First-principles data

RuZnSn (space group No. 139) by r2SCAN → tin 5p occupation number per atom 2.6, occupied Sn 5p band center relative to the Fermi level -3.58 eV
Cs2PbCu2Cl6 (space group No. 12) by r2SCAN+rVV10 → cesium 5p occupation number per atom 6.0, normalized first moment of the occupied Cs 5p projected density of states about the VBM -8.14 eV, lead 6s occupation number per atom 2.0, normalized first moment of the occupied Pb 6s projected density of states about the VBM -7.29 eV, lead 6p occupation number per atom 1.3, copper 3d occupation number per atom 9.8
Na3FeS3 (space group P21/c) by r2SCAN → iron 3d occupation number per atom 6.3, normalized first moment of the occupied Fe 3d projected density of states about the VBM -3.63 eV, sulfur 3p occupation number per atom 5.1, normalized first moment of the occupied S 3p projected density of states about the VBM -1.87 eV
CsTlAl2Cl8 (space group No. 148) by r2SCAN+rVV10 → cesium 5p occupation number per atom 6.0, normalized first moment of the occupied Cs 5p projected density of states about the VBM -5.91 eV, thallium 6s occupation number per atom 2.0, normalized first moment of the occupied Tl 6s projected density of states about the VBM -2.40 eV, thallium 6p occupation number per atom 0.6, aluminum 3p occupation number per atom 1.5